Calculated properties

With r²SCAN, we obtain for monoclinic NaSrB5O9 (#14) a Bader volume averaged over Na sites of 8.8 Å^3, a Bader volume averaged over Sr sites of 17.3 Å^3, a Bader volume averaged over B sites of 1.4 Å^3 and a Bader volume averaged over O sites of 15.5 Å^3.